Simulation summary

When Fe2SnGe (P-6m2) is calculated with PBE (remark: another spin order may be lower), the total spin moment per formula unit is 3.05 μB.

When IrNiPd4 (Amm2) is calculated with r²SCAN (remark: another spin order may be lower), the total spin moment per formula unit is 3.09 μB.

We ran rev-vdW-DF2 on CrMn2Cl6 (C2/m) (remark: other calculations of this phase find no net moment) and found that its total spin moment per formula unit is 13.99 μB.

We ran HSE06+D3 on CdBeS2 (I-42d) and found that its total spin moment per formula unit is 0.00 μB.

We ran r²SCAN on LiTiAl6 (Fm-3m) and found that its total spin moment per formula unit is 0.00 μB.

We ran PBE on LiGd2SbO6 (P21/c) and found that its total spin moment per formula unit is 0.00 μB.

We ran r2SCAN+rVV10 on Tl2Ag2GeTe4 (Fmm2) and found that its total spin moment per formula unit is 0.00 μB.

We ran r2SCAN+U on Ca2VO3 (P-3m1) and found that its total spin moment per formula unit is 0.00 μB.

When Ca2LaRuO6 (P-1) is calculated with r²SCAN (remark: other calculations of this phase find no net moment), the total spin moment per formula unit is 3.0 μB.

We ran r²SCAN on Ru3Rh2Si5 (P4/mmm) and found that its total spin moment per formula unit is 0.00 μB.

We ran r2SCAN+rVV10 on EuBeSiS4 (I222) and found that its total spin moment per formula unit is 7.0 μB.

We ran PBE on Y4Co5 (Amm2) and found that its total spin moment per formula unit is 3.62 μB.